First-principles data

| formula | space group | case | theory | remark | result |
|---|---|---|---|---|---|
| Sc4As3S | Cmmm, No. 65 | +1% biaxial strain in the (001) plane | r²SCAN | - | density of states within about 0.2 eV of the Fermi energy 0.236 states/eV per atom; E(ε) − E(0) 2.450 meV atom⁻¹; avg. in-plane stress (+ = tension) 1.927 GPa |
| Ta2MoGe2Si4 | C2 | at 3 GPa | mBEEF | - | density of states within about 0.2 eV of the Fermi energy 0.307 states/eV per atom |
| K3O4Br | I4/mmm, No. 139 | - | GGA-PBEsol | - | density of states within about 0.2 eV of the Fermi energy 1.542 states/eV per atom |
| BaCa3Pd | P6_3/mmc, No. 194 | (10-10)-oriented surface, 7.0 Å film | optB88-vdW | doubtful | density of states within about 0.2 eV of the Fermi energy 0.691 states/eV per atom |